Calculated properties

compound  space group  method  result
SrIr2GaSn  P4/nmm  r²SCAN  shear modulus 31.9 GPa; Young's modulus 87.9 GPa; Poisson ratio 0.38; density 10.6 g/cm³; hydrostatic bulk modulus 119 GPa; universal anisotropy index 0.32
YSc2MgAu4  R-3m  r²SCAN  shear modulus 36.7 GPa; Young's modulus 97.6 GPa; Poisson ratio 0.33; density 10.3 g/cm³; hydrostatic bulk modulus 93.5 GPa; universal anisotropy index 0.48
CaYIn4O8  R3m  r²SCAN  shear modulus 40.8 GPa; Young's modulus 111 GPa; Poisson ratio 0.36; density 5.81 g/cm³; hydrostatic bulk modulus 132 GPa; universal anisotropy index 0.29
FeB4O7  P2_1/m  r2SCAN+U  shear modulus 122 GPa; Young's modulus 310 GPa; Poisson ratio 0.27; density 3.79 g/cm³; hydrostatic bulk modulus 228 GPa; universal anisotropy index 0.23
Nb2NiAs  P2_1/m  r²SCAN  shear modulus 94.4 GPa; Young's modulus 246 GPa; Poisson ratio 0.30; density 8.63 g/cm³; hydrostatic bulk modulus 205 GPa; universal anisotropy index 0.35
α-Hg2MoO4  -  r²SCAN  shear modulus 18 GPa; Young's modulus 49 GPa
Sc2CuSn6  Cmmm  r²SCAN  shear modulus 37.2 GPa; Young's modulus 94.7 GPa; Poisson ratio 0.27; density 6.95 g/cm³; hydrostatic bulk modulus 69.7 GPa; universal anisotropy index 0.19
SrCu2GaAl2  Cmcm  r²SCAN  shear modulus 54.1 GPa; Young's modulus 132 GPa; Poisson ratio 0.22; density 5.16 g/cm³; hydrostatic bulk modulus 76.6 GPa; universal anisotropy index 0.27